DFT results

formula; symmetry; case; theory; remark; result
Dy2MoO6; C2/c; -; r2SCAN; 4f levels left out; "gap slope with pressure -20.6 meV/GPa; calculated gap slope with log volume 2.67 eV; calculated least direct gap slope with log volume 2.74 eV; hydrostatic bulk modulus 130 GPa"
tetragonal NiTiZr; P4/nmm, #129; -; HSE06; -; volume 16.4 Å³ per atom
tetragonal AmO2 (americium(IV) oxide); P42/mnm, #136; -; HSE06; -; largest spin moment on one atom 5.136 μB
BiMn on amorphous ZrO2; -; -; r2SCAN with HSE06 band edges; "a learned potential made the glass; doubtful"; hole barrier 3.63 eV
hexagonal Ga3PtCa3Si2; P-62m, #189; -; r2SCAN; -; states at Fermi level with spin-orbit coupling 0.28 per eV per atom
hexagonal GaZnZr; P63/mmc, #194; -; r2SCAN; -; "wavelength (dip in reflectance) 420 nm; reflectance (dip in reflectance) 44 %"
tetragonal GaZn3Ni12; P4/mmm, #123; -; r2SCAN; -; "mean Bader basin volume (Ni) 11.2 Å³; mean Bader basin volume (Zn) 10.4 Å³; mean Bader basin volume (Ga) 10.9 Å³"
hexagonal RuBiBa2O6; P63/mmc, #194; -; HSE06; -; calculated band gap 0.87 eV
triclinic C16H4Br4N4; P-1, #2; biaxially strained by +1.2% in the (100) plane; HSE06+D3; -; calculated band gap 2.32 eV
monoclinic Zn4Pt2Ni3; C2/m, #12; -; r2SCAN; -; calculated band gap with spin-orbit coupling 0.00 eV
scheelite strontium tungsten oxide; I41/a, #88; -; CHGNet 0.3.0 (machine-learned potential); -; highest zone-centre vibration of the computed cell 841.7 cm⁻¹
monoclinic Bi2AgS3F; P21/m, #11; -; r2SCAN shifted to the HSE06 gap; -; "refractive index at 589 nm (at 51° from a) 3.30; refractive index at 589 nm (along b) 3.76; refractive index at 589 nm (at 35° from c) 3.99"